DFT results

## InHg$_{2}$RbTe$_{4}$ (I222)
DFT (PBEsol) results
volume of the unit cell (16 atoms): 593.9 Å³

## RbNpF6 (R-3)
r2SCAN+U results
unit cell volume (hexagonal axes, 24 atoms): 412.8 Å³

## YLaSeTe (R3m)
HSE06 hybrid DFT results
unit cell volume (hexagonal axes, 12 atoms): 342.2 Å³

## AcMnIO6 (P312)
r2SCAN meta-GGA results
cell volume: 132.4 Å³
number of formula units Z: 1

## Cu2GeTeSe2 (Cmc21)
MACE-MPA-0 (machine-learned potential) results
unit cell volume: 576.9 Å³
number of atoms in the cell: 24

## DyPSe4 (P-1)
r2SCAN+rVV10 results
unit cell volume (12 atoms): 321.7 Å³

## TaPt (Cmcm)
DFT (PBE) results
cell volume V (8 atoms): 135.0 Å³

## Al$_{3}$Cu$_{4}$PtCo$_{2}$ (P3m1)
MACE-MPA-0 (machine-learned potential) results
cell volume: 142.6 Å³
number of atoms in the cell: 10

## Zn$_{4}$Ni$_{3}$Cu (I4/mmm)
PET-OMat-S (machine-learned potential) results
volume of the unit cell: 195.6 Å³
number of formula units Z: 2

## Sc3SnN (Pm-3m)
r2SCAN+rVV10 results
cell volume V (5 atoms): 87.10 Å³
volume per atom: 17.42 Å³

## WTiSi$_{4}$ (P4/nmm)
MACE-MPA-0 (machine-learned potential) results
volume of the conventional unit cell (12 atoms): 163.6 Å³

## Mg6AuCu (P4/mmm)
DFT (PBEsol) results
cell volume: 148.1 Å³
number of atoms in the cell: 8

## Ga$_{4}$N$_{3}$P (Amm2)
r2SCAN0 results
conventional cell volume: 211.7 Å³
number of formula units Z: 2
volume per atom: 13.23 Å³

## Zn$_{2}$Au$_{2}$CaSr (P$\bar{3}$m1)
DFT (PBEsol) results
volume of the unit cell: 135.6 Å³
number of formula units Z: 1
volume per atom: 22.60 Å³

## Al$_{5}$GaP$_{6}$ (C222)
r2SCAN meta-GGA results
conventional cell volume (24 atoms): 490.7 Å³

## Al$_{3}$GaIn$_{2}$P$_{6}$ (Cm)
DFT-LDA results
volume of the unit cell (Z = 2): 518.7 Å³